Computed values

With HSE, we obtain for InHf2C MAX phase (No. 194) a volume of the conventional unit cell (Z = 2) of 141.1 Å³.

With MACE-MPA-0 (machine-learned potential), we obtain for InSc2YN4 (No. 119) a volume of the conventional unit cell of 203.3 Å³, a number of formula units Z of 2 and a volume per atom of 12.71 Å³.